Pd2VSe2 (space group Ibam); a learned potential, on a structure that the potential relaxed and DFT didn't; volume after relaxation with a machine-learning interatomic potential instead of DFT 16.46 A^3/atom; E_f (MLIP energy and geometry, not DFT-relaxed) -0.444 eV atom⁻¹; ML-potential decomposition energy (negative if stable, structure relaxed by the potential and not by DFT) 110 meV per atom
Ba2Ti5O7N2 (space group Fmm2, #42); r²SCAN; mass density 5.58 g/cm^3; signed distance to the hull of all other phases (positive above) 32 meV per atom; crystal binding energy relative to isolated atoms 6.50 eV atom⁻¹; N(E_F) 0.25 per eV per atom
(131)-oriented Sn5Se6 surface (space group C2/m, #12), terminated by Sn5Se6 over Sn5Se6; r2SCAN+rVV10; vacuum work function 4.70 eV
Ba5Bi2OSe (space group P4/mmm, #123); r2SCAN+rVV10; VB1–VB2 splitting 0.00 eV